With r2SCAN, we obtain for the americium niobium oxide Am₂Nb₂O₇ (space group No. 36) an electrons per atom (filled shells, Am 6d) of 0.9, a band centre from the Fermi level (filled shells, Am 6d) of -5.94 eV, an electrons per atom (filled shells, Am 5f) of 6.6, a band centre from the Fermi level (filled shells, Am 5f) of -0.62 eV, an electrons per atom (filled shells, Nb 4d) of 2.7 and a band centre from the Fermi level (filled shells, Nb 4d) of -6.35 eV.

Calculations on Y₂CoRhGa₄ intermetallic (space group No. 38) with r2SCAN yield an electrons per atom (filled shells, Ga 4s) of 1.1, a band centre from the Fermi level (filled shells, Ga 4s) of -6.65 eV, an electrons per atom (filled shells, Ga 4p) of 2.2 and a band centre from the Fermi level (filled shells, Ga 4p) of -2.84 eV.

Calculations on C18H13NO4 (space group P-1) with r2SCAN+rVV10 yield an electrons per atom (filled shells, C 2p) of 2.7, a band centre from the valence band top (filled shells, C 2p) of -5.05 eV, an electrons per atom (filled shells, H 1s) of 0.7, a band centre from the valence band top (filled shells, H 1s) of -5.88 eV, an electrons per atom (filled shells, O 2p) of 4.5 and a band centre from the valence band top (filled shells, O 2p) of -4.47 eV.

With r2SCAN, we obtain for Y2Pd3AuSn4 (space group P-4m2) an electrons per atom (filled shells, Y 4d) of 2.0, a band centre from the Fermi level (filled shells, Y 4d) of -2.12 eV, an electrons per atom (filled shells, Pd 4d) of 9.3, a band centre from the Fermi level (filled shells, Pd 4d) of -3.53 eV, an electrons per atom (filled shells, Au 5d) of 9.6 and a band centre from the Fermi level (filled shells, Au 5d) of -5.19 eV.

With r2SCAN, we obtain for W₃Fe intermetallic (space group No. 65) an electrons per atom (filled shells, W 5d) of 5.0, a band centre from the Fermi level (filled shells, W 5d) of -3.14 eV, an electrons per atom (filled shells, Fe 3d) of 6.6 and a band centre from the Fermi level (filled shells, Fe 3d) of -2.79 eV.

With r2SCAN, we obtain for La4Pt3Ga16 (space group P4/mmm) an electrons per atom (filled shells, Ga 4s) of 1.1, a band centre from the Fermi level (filled shells, Ga 4s) of -6.43 eV, an electrons per atom (filled shells, Ga 4p) of 1.9 and a band centre from the Fermi level (filled shells, Ga 4p) of -3.38 eV.

Calculations on La₄Sb₃O₄ (space group No. 38) with r2SCAN yield an electrons per atom (filled shells, La 5d) of 1.4, a band centre from the Fermi level (filled shells, La 5d) of -3.84 eV, an electrons per atom (filled shells, La 4f) of 0.2, a band centre from the Fermi level (filled shells, La 4f) of -3.13 eV, an electrons per atom (filled shells, Sb 5s) of 1.7 and a band centre from the Fermi level (filled shells, Sb 5s) of -8.97 eV.

Calculations on Mg₂VIr₃ intermetallic (space group No. 65) with r2SCAN yield an electrons per atom (filled shells, V 3d) of 3.8, a band centre from the Fermi level (filled shells, V 3d) of -3.53 eV, an electrons per atom (filled shells, Ir 5d) of 8.3 and a band centre from the Fermi level (filled shells, Ir 5d) of -3.48 eV.

With r2SCAN, we obtain for the strontium rhodium palladium antimonide Sr₂RhPd₄Sb₃ (space group No. 115) an electrons per atom (filled shells, Sb 5p) of 3.7 and a band centre from the Fermi level (filled shells, Sb 5p) of -3.41 eV.

With r2SCAN, we obtain for the zinc aluminum silicide ZnAl₁₄Si (space group No. 38) an electrons per atom (filled shells, Zn 3d) of 9.9, a band centre from the Fermi level (filled shells, Zn 3d) of -7.97 eV, an electrons per atom (filled shells, Al 3p) of 2.1, a band centre from the Fermi level (filled shells, Al 3p) of -4.66 eV, an electrons per atom (filled shells, Si 3p) of 2.8 and a band centre from the Fermi level (filled shells, Si 3p) of -4.27 eV.

With r2SCAN+rVV10, we obtain for Ba6Te5 (space group C2/m) an electrons per atom (filled shells, Ba 5p) of 6.0, a band centre from the Fermi level (filled shells, Ba 5p) of -14.86 eV, an electrons per atom (filled shells, Te 5s) of 1.9, a band centre from the Fermi level (filled shells, Te 5s) of -11.63 eV, an electrons per atom (filled shells, Te 5p) of 5.4 and a band centre from the Fermi level (filled shells, Te 5p) of -3.34 eV.

Calculations on Y4NiRu2 (space group R-3m) with r2SCAN yield an electrons per atom (filled shells, Y 4d) of 2.0, a band centre from the Fermi level (filled shells, Y 4d) of -1.71 eV, an electrons per atom (filled shells, Ni 3d) of 8.9, a band centre from the Fermi level (filled shells, Ni 3d) of -1.48 eV, an electrons per atom (filled shells, Ru 4d) of 7.6 and a band centre from the Fermi level (filled shells, Ru 4d) of -1.55 eV.

With r2SCAN, we obtain for RbNTeO₃F₄ (space group No. 2) an electrons per atom (filled shells, Rb 4p) of 6.0, a band centre from the valence band top (filled shells, Rb 4p) of -8.23 eV, an electrons per atom (filled shells, N 2p) of 1.8, a band centre from the valence band top (filled shells, N 2p) of -7.52 eV, an electrons per atom (filled shells, Te 5s) of 1.6 and a band centre from the valence band top (filled shells, Te 5s) of -8.38 eV.

With r2SCAN+rVV10, we obtain for ZnIBr (space group No. 46) an electrons per atom (filled shells, Zn 3d) of 10, a band centre from the valence band top (filled shells, Zn 3d) of -5.95 eV, an electrons per atom (filled shells, I 5p) of 5.5, a band centre from the valence band top (filled shells, I 5p) of -1.29 eV, an electrons per atom (filled shells, Br 4p) of 5.6 and a band centre from the valence band top (filled shells, Br 4p) of -2.02 eV.

With r2SCAN+rVV10, we obtain for C₁₈H₁₈N₆O₁₂ (space group No. 2) an electrons per atom (filled shells, C 2p) of 2.6, a band centre from the valence band top (filled shells, C 2p) of -4.76 eV, an electrons per atom (filled shells, H 1s) of 0.6, a band centre from the valence band top (filled shells, H 1s) of -5.48 eV, an electrons per atom (filled shells, O 2p) of 4.5 and a band centre from the valence band top (filled shells, O 2p) of -2.94 eV.

With r2SCAN, we obtain for the lanthanum cobalt arsenide LaCoAs₂ (space group No. 65) an electrons per atom (filled shells, La 5d) of 2.1, an electrons per atom (filled shells, La 4f) of 0.2, a band centre from the Fermi level (filled shells, La 4f) of -1.80 eV, an electrons per atom (filled shells, Co 3d) of 7.9, a band centre from the Fermi level (filled shells, Co 3d) of -1.97 eV and an electrons per atom (filled shells, As 4s) of 1.6.

With r2SCAN+rVV10, we obtain for SnAg₂BaSe₂S₂ (space group No. 5) an electrons per atom (filled shells, Sn 5p) of 2.0, an electrons per atom (filled shells, Se 4p) of 4.8, a band centre from the valence band top (filled shells, Se 4p) of -3.34 eV, an electrons per atom (filled shells, S 3p) of 4.9 and a band centre from the valence band top (filled shells, S 3p) of -3.66 eV.

Calculations on TiNi₂In₅ intermetallic (space group No. 139) with r2SCAN yield an electrons per atom (filled shells, Ti 3d) of 3.0, a band centre from the Fermi level (filled shells, Ti 3d) of -1.33 eV, an electrons per atom (filled shells, Ni 3d) of 9.0, a band centre from the Fermi level (filled shells, Ni 3d) of -1.75 eV, an electrons per atom (filled shells, In 5s) of 1.1 and a band centre from the Fermi level (filled shells, In 5s) of -6.19 eV.

With r2SCAN, we obtain for Zr₄Ag₃Au intermetallic (space group No. 99) an electrons per atom (filled shells, Zr 4d) of 3.1, a band centre from the Fermi level (filled shells, Zr 4d) of -1.67 eV, an electrons per atom (filled shells, Ag 4d) of 9.7, a band centre from the Fermi level (filled shells, Ag 4d) of -5.39 eV, an electrons per atom (filled shells, Au 5d) of 9.6 and a band centre from the Fermi level (filled shells, Au 5d) of -5.17 eV.

With r2SCAN, we obtain for the scandium zirconium tantalum oxide ScZrTaO₆ (space group No. 102) an electrons per atom (filled shells, Sc 3d) of 1.1, a band centre from the valence band top (filled shells, Sc 3d) of -2.96 eV, an electrons per atom (filled shells, Zr 4d) of 1.7, a band centre from the valence band top (filled shells, Zr 4d) of -3.44 eV, an electrons per atom (filled shells, Ta 5d) of 2.3 and a band centre from the valence band top (filled shells, Ta 5d) of -3.93 eV.

With r2SCAN, we obtain for In₁₂Ga₇Sn intermetallic (space group No. 148) an electrons per atom (filled shells, Ga 4p) of 1.9, a band centre from the Fermi level (filled shells, Ga 4p) of -3.50 eV, an electrons per atom (filled shells, Sn 5s) of 1.4, a band centre from the Fermi level (filled shells, Sn 5s) of -6.70 eV, an electrons per atom (filled shells, Sn 5p) of 2.3 and a band centre from the Fermi level (filled shells, Sn 5p) of -3.43 eV.

Calculations on C₁₆H₁₆CuN₂S₄ (space group No. 14) with r2SCAN+rVV10 yield an electrons per atom (filled shells, C 2p) of 2.7, a band centre from the valence band top (filled shells, C 2p) of -5.94 eV, an electrons per atom (filled shells, S 3p) of 4.3 and a band centre from the valence band top (filled shells, S 3p) of -3.23 eV.

Calculations on TlSrC₂O₆ (space group No. 15) with r2SCAN yield an electrons per atom (filled shells, Tl 6s) of 1.4, a band centre from the Fermi level (filled shells, Tl 6s) of -3.92 eV, an electrons per atom (filled shells, Tl 6p) of 0.7, a band centre from the Fermi level (filled shells, Tl 6p) of -5.53 eV, an electrons per atom (filled shells, C 2p) of 1.4 and a band centre from the Fermi level (filled shells, C 2p) of -7.07 eV.

With r2SCAN, we obtain for LaRhPb intermetallic (space group No. 189) an electrons per atom (filled shells, Pb 6s) of 1.5, a band centre from the Fermi level (filled shells, Pb 6s) of -8.80 eV, an electrons per atom (filled shells, Pb 6p) of 2.6 and a band centre from the Fermi level (filled shells, Pb 6p) of -2.40 eV.

With r2SCAN+rVV10, we obtain for ordered Ga₀.₂Al₀.₈Sb (space group No. 44) an electrons per atom (filled shells, Sb 5p) of 3.6 and a band centre from the valence band top (filled shells, Sb 5p) of -2.65 eV.

With r2SCAN, we obtain for Sr₅Ba₂B₄S₁₃ (space group No. 15) an electrons per atom (filled shells, Ba 5p) of 6.0, a band centre from the valence band top (filled shells, Ba 5p) of -11.92 eV, an electrons per atom (filled shells, B 2p) of 2.4, an electrons per atom (filled shells, S 3p) of 4.9 and a band centre from the valence band top (filled shells, S 3p) of -1.85 eV.

Calculations on the silver zinc fluoride Ag₂ZnF₅ (space group No. 9) with r2SCAN yield an electrons per atom (filled shells, Ag 4d) of 9.6, a band centre from the valence band top (filled shells, Ag 4d) of -1.88 eV, an electrons per atom (filled shells, Zn 3d) of 9.9, a band centre from the valence band top (filled shells, Zn 3d) of -4.10 eV, an electrons per atom (filled shells, F 2p) of 5.7 and a band centre from the valence band top (filled shells, F 2p) of -3.82 eV.

With r2SCAN+U, we obtain for NpO₂Cl₂ (space group No. 62) an electrons per atom (filled shells, Np 6d) of 1.7, a band centre from the valence band top (filled shells, Np 6d) of -3.25 eV, an electrons per atom (filled shells, Np 5f) of 3.7, a band centre from the valence band top (filled shells, Np 5f) of -1.81 eV, an electrons per atom (filled shells, O 2p) of 4.2 and a band centre from the valence band top (filled shells, O 2p) of -3.20 eV.

With r2SCAN+U, we obtain for NiP₂TeO₈ (space group No. 2) an electrons per atom (filled shells, Ni 3d) of 8.1, a band centre from the valence band top (filled shells, Ni 3d) of -2.53 eV, an electrons per atom (filled shells, P 3p) of 1.1, a band centre from the valence band top (filled shells, P 3p) of -5.43 eV, an electrons per atom (filled shells, Te 5s) of 1.6 and a band centre from the valence band top (filled shells, Te 5s) of -8.73 eV.

With r2SCAN, we obtain for Ir2PdZn9 (space group P4/mmm) an electrons per atom (filled shells, Ir 5d) of 8.6, a band centre from the Fermi level (filled shells, Ir 5d) of -2.72 eV, an electrons per atom (filled shells, Pd 4d) of 9.6, a band centre from the Fermi level (filled shells, Pd 4d) of -3.51 eV, an electrons per atom (filled shells, Zn 3d) of 10 and a band centre from the Fermi level (filled shells, Zn 3d) of -7.77 eV.

With r2SCAN, we obtain for Y2PdAu3Ga4 (space group P-4m2) an electrons per atom (filled shells, Y 4d) of 2.0, a band centre from the Fermi level (filled shells, Y 4d) of -2.45 eV, an electrons per atom (filled shells, Pd 4d) of 9.3, a band centre from the Fermi level (filled shells, Pd 4d) of -3.28 eV, an electrons per atom (filled shells, Au 5d) of 9.5 and a band centre from the Fermi level (filled shells, Au 5d) of -5.51 eV.

Calculations on Cu2V3W(PO4)6 (space group P1) with r2SCAN+U yield an electrons per atom (filled shells, Cu 3d) of 9.5, a band centre from the Fermi level (filled shells, Cu 3d) of -2.27 eV, an electrons per atom (filled shells, V 3d) of 3.0, a band centre from the Fermi level (filled shells, V 3d) of -2.99 eV, an electrons per atom (filled shells, W 5d) of 3.2 and a band centre from the Fermi level (filled shells, W 5d) of -6.13 eV.